DFT results

crystal & space group & method & result \\
\hline
BaSbAs & Amm2 & GGA-PBEsol & unit-cell volume 373.7 Å³; number of atoms in the cell 12; volume per atom 31.14 Å³ \\
Cs$_{2}$AuCl & P4/mmm & SevenNet-l3i5 (machine-learned potential) & unit-cell volume 161.3 Å³; number of atoms in the cell 4 \\
Y$_{2}$Sc$_{3}$N$_{5}$ & C2/m & PET-MAD-S 1.6 (machine-learned potential) & unit-cell volume 254.2 Å³; number of formula units Z 2 \\
Pb$_{2}$NbSnO$_{6}$ & P4/mmm & GGA-PBEsol & unit-cell volume (Z = 1) 135.4 Å³; volume per atom 13.54 Å³ \\